Q: What does r2SCAN give for the neutral Co vacancy (VCo) in LuCo₂Ge₂ (I4/mmm, tetragonal) (Co-rich)?
A: The E_f is 0.5 eV.